Calculated properties

- BaSr2Au2 in P21/m: r²SCAN formation energy per atom -0.66 eV/atom
- triclinic ordered Na<sub>0.5</sub>Li<sub>0.5</sub>BNH<sub>5</sub> in No. 2: r²SCAN elastic tensor component C<sub>44</sub> 9.9 GPa, elastic tensor component C<sub>55</sub> 12.0 GPa, elastic tensor component C<sub>66</sub> 2.9 GPa, elastic tensor component C<sub>14</sub> -1.1 GPa, elastic tensor component C<sub>15</sub> -3.0 GPa, elastic tensor component C<sub>16</sub> 2.3 GPa
- MgWO<sub>4</sub>(010) (P2/c)/BeF<sub>2</sub>(10-10) (P3<sub>1</sub>21) heterojunction: r2SCAN+rVV10 with HSE06 band edges E<sub>v</sub>(film) - E<sub>v</sub>(substrate) 2.11 eV, E<sub>c</sub>(film) - E<sub>c</sub>(substrate) -4.14 eV
- orthorhombic WGe<sub>3</sub>O<sub>8</sub> in No. 71: PET-OMAD-S (machine-learned potential) incompressibility 198 GPa
- Zr<sub>0.6</sub>Ta<sub>0.4</sub>O<sub>2.2</sub>/GaP: dielectric-dependent PBE0 (remark: a learned potential made the glass; this method failed its lab check) theoretical band gap of the dielectric 5.487 eV
- cubic Ti-Ta-Fe compound TiTaFe<sub>2</sub> in No. 225, double counting: fixed, bands: r2scan, kelvin: 600: r2SCAN+DMFT at 600 K with a fixed double counting proportion of states on the magnetic ions at the poorer edge of the DMFT band gap, defined as 0 if the gap is absent or set by a broad band 0.00 %
- rhombohedral PdAlO<sub>2</sub> (palladium aluminum oxide) in No. 166: r²SCAN reflectivity (450 nm) 29 %, reflectivity (550 nm) 29 %, reflectivity (633 nm) 34 %, reflectivity (650 nm) 35 %
- BiTaO4 in I41/a: r²SCAN average Bader volume of Bi 16.1 Å^3, average Bader volume of Ta 10.2 Å^3, average Bader volume of O 13.5 Å^3
- (211) tetragonal Zr-Rh-Ir compound Zr<sub>4</sub>RhIr surface in No. 97, Ir termination above Zr: r²SCAN E<sub>vac</sub> − E<sub>F</sub> 3.98 eV
- tetragonal Mg<sub>3</sub>BN<sub>3</sub> (magnesium boronitride) in No. 123: r²SCAN (remark: By 300 K the gap moves by over half of itself, which is too much for a theory of second order) slope of the CB edge energy vs. temperature at T = 300 K in a fixed cell -0.25 meV/K, conduction band edge shift due to zero-point motion in a fixed cell -192 meV, phonon-induced CBM shift at T = 300 K in a fixed cell -221 meV
- (NH4)2MoCl6 in C2/m: r2SCAN+U+rVV10 unsigned quadrupole coupling constant (QCC) of Mo 7.30 MHz, position of the highest-frequency peak in the molybdenum NQR spectrum 2.19 MHz
- c-BN(110) contacted by Cd: r2SCAN with HSE06 band edges (remark: this method failed its lab check) Φ<sub>Bn</sub> 1.57 eV, Φ<sub>Bp</sub> 4.21 eV
- orthorhombic ScOCl (scandium oxide chloride) in No. 59, Mg<sub>Sc</sub>: r2SCAN+rVV10 with HSE06 band edges (remark: further charges may be stable) zero-phonon line for electron capture in charge state 0 4.72 eV, reorganization energy for electron capture by the q = 0 defect 1.03 eV, mean phonon energy ħω for electron capture at q = 0 35 meV, lower bound on the Huang–Rhys factor S for electron capture in charge state 0 29.3, classical barrier for nonradiative electron capture in the 0 charge state 3.31 eV, free-to-bound emission peak (radiative electron capture, initial q = 0) 3.69 eV
- trigonal Tl<sub>3</sub>HgCd<sub>2</sub>F<sub>9</sub> (thallium mercury cadmium fluoride) in No. 164: r²SCAN hole effective mass in the ab plane 1.1 m₀, effective mass of holes in the c direction 1.1 m₀
- C7H14Ag2N4S2 in P-1: r2SCAN+rVV10 average Bader charge of Ag 0.56 e, average Bader charge of C 0.26 e, average Bader charge of N -1.25 e, average Bader charge of H 0.12 e, average Bader charge of S 0.16 e
- tetragonal FrAmCl<sub>3</sub> (francium americium chloride) in No. 140: r2SCAN+rVV10 nearest-neighbour bond length d(Am–Cl) 2.82 Å, nearest-neighbour bond length d(Fr–Cl) 3.61 Å
- orthorhombic ZnGa<sub>2</sub>O<sub>4</sub> (zinc gallium oxide) in No. 74: GFN1-xTB (tight binding) incompressibility 101 GPa; vs lab value: ZnGa2O4 (spinel, Fd-3m): bulk modulus = 233 GPa
- monoclinic AgAlP<sub>2</sub>Se<sub>6</sub> in No. 5: r2SCAN+rVV10 exfoliation energy 16.5 meV Å⁻², E<sub>exf</sub> 58 meV/atom, ionization potential (IP) of the isolated layer 5.70 eV, electron affinity (EA) of a single layer 3.79 eV
- rhombohedral ordered YSe<sub>0.5</sub>S<sub>0.5</sub> in No. 166: r²SCAN (ρλ)_max (worst transport axis) 40.5 ×10⁻¹⁶ Ω m²
- monoclinic Gd<sub>2</sub>Hf<sub>2</sub>O<sub>7</sub> (gadolinium hafnate) in No. 12: r²SCAN logarithmic volume derivative of the magnetic moment 0.01, K 98.8 GPa
- orthorhombic ordered Cs<sub>0.5</sub>Na<sub>0.5</sub>C in No. 59: r²SCAN average volume per atom 23.4 Å^3/atom
- hexagonal YGaO<sub>3</sub> in No. 185: r2SCAN's bands fitted to HSE06's (with spin-orbit coupling) input bandgap (HSE06+SOC) 4.75 eV
- cubic Sc-Ni-Sn compound ScNi<sub>4</sub>Sn in No. 216: PBEsol + SOC phonon energy at which the cumulative resistivity at 77 K reaches 50% of its total 9.9 meV
- molybdic anhydride-II, biaxially strained by +4.5% in the (001) plane: r2SCAN+rVV10 lowest zone-centre optic mode frequency (negative when imaginary) 104.9 cm^-1
- ZrGeTe3Se in Cmc21: r2SCAN + SOC (remark: The undoped crystal's own electrons and holes change the coefficient by 10 μV/K or more up to 10¹⁸ per cm³ at 600 K and up to 10¹⁹ at 900 K, and the second set's often at heavier doping and lower temperature too. Those values hang on the gap, and on giving electrons and holes the same relaxation time. r2SCAN usually makes a gap too narrow. HSE06 gives these bands a gap of 0.84 eV) ratio of c-axis electrical conductivity to relaxation time at 300 K without doping 3.4e-05 ×10¹⁸ per Ω m s, ratio of c-axis electrical conductivity to relaxation time at 600 K without doping 0.020 ×10¹⁸ per Ω m s, ratio of c-axis electrical conductivity to relaxation time at 900 K without doping 0.19 ×10¹⁸ per Ω m s
- Mg3IrAg in Cmcm: r²SCAN electronic density of states at the Fermi level N(E<sub>F</sub>) 0.34 per eV per atom
- cubic La<sub>3</sub>GaO (lanthanum gallium oxide) in No. 221: r2SCAN+rVV10 La-5d N(E<sub>F</sub>) per eV per La atom 0.68, La-4f N(E<sub>F</sub>) per eV per La atom 0.12, Ga-4s N(E<sub>F</sub>) per eV per Ga atom 0.011, Ga-4p N(E<sub>F</sub>) per eV per Ga atom 0.13, O-2p N(E<sub>F</sub>) per eV per O atom 0.028
- tetragonal LaAgAuGe<sub>2</sub> (lanthanum silver gold germanide) in No. 119: r²SCAN wavelength of the reflectance dip 670 nm, minimum reflectance of the dip 46 %
- LaV<sub>0.5</sub>Pd<sub>0.5</sub>O<sub>3</sub> in No. 62, substitutionally disordered alloy: HSE theoretical VBM–CBM gap 2.54 eV
- hexagonal Ru-Rh-Ag compound Ru<sub>4</sub>RhAg in No. 187: GGA-PBEsol lowest zone-centre optic mode frequency (negative when imaginary) 64.03 cm^-1, e-ph resistivity at 300 K (I ∥ ab) 10.61 μΩ·cm, c-axis ρ<sub>e</sub>-ph at 300 K 20.88 μΩ·cm, electron-phonon coupling strength λ 0.402, conduction-electron mean free path at 300 K 5.932 nm
- trigonal AcPtPuO<sub>6</sub> (actinium platinum plutonium oxide) in No. 163: r²SCAN formation energy per atom -2.45 eV/atom
- ScSbO4 in I41md: r2SCAN shifted to the HSE06 gap lowest photon energy with direct absorption coefficient α<sub>dir</sub> ≥ 1 μm⁻¹ 3.92 eV, theoretical onset energy in excess of the band gap E<sub>g</sub> 0.88 eV, lowest photon energy with direct absorption coefficient α<sub>dir</sub> ≥ 10 μm⁻¹ 5.18 eV, direct contribution to the absorption coefficient at 589 nm 0.00 per μm, limiting efficiency of a 0.5-micrometre-thick solar cell based on the direct absorption spectrum 0.7 %